Computed values

strontium iron platinum oxide Sr₂FePtO₆ in No. 12
functional: r²SCAN+U
platinum site moment: 0.31 μ_B

Sc₄Pt₂Sn intermetallic in No. 194
functional: r2SCAN meta-GGA
electric field gradient V_zz at Sn: 21.4 ×10²¹ V/m²
EFG asymmetry (Sn): 0.00

strontium thulium oxide SrTm₂O₄ in No. 62, absolute temperature 600 K
functional: r2SCAN meta-GGA
κ_L ∥ a (within one 100 nm grain): 1.8 W/m·K
grain-interior phonon thermal conductivity parallel to b at 100 nm grain size: 4.0 W/m·K
lattice thermal conductivity along the c axis within a single 100 nm grain: 1.7 W/m·K

hafnium titanium nitride Hf₂Ti₅N₇ in No. 166
functional: MS-B86bl
DOS within ~0.4 eV of E_F: 0.387 states/eV per atom